Computed values

compound & symmetry & method & real part of the relative permittivity at 633 nm & imaginary part of the dielectric function at 633 nm \\
\hline
SrCu6Al6 & Immm & r2SCAN & -3.4 & 19 \\
MgWRh$_{2}$ & P4/mmm, No. 123 & r2SCAN & -1.6 & 24 \\
Ba$_{2}$Zn$_{3}$Sb$_{2}$O$_{2}$ & I4/mmm, No. 139 & r2SCAN & 13 & 2.3 \\
MgZn2Ga3 & Cmmm & r2SCAN & -39 & 29 \\